| formula | symmetry | system | method | binding energy of a single interstitial O atom [eV] | volume change on inserting one O atom [Å³] | change in total magnetization of the cell upon insertion of one O atom [Bohr magnetons] |
|---|---|---|---|---|---|---|
| YNb6Sn6 | P6/mmm | O_i | DFT (r2SCAN) | 2.21 | 8.5 | 0.00 |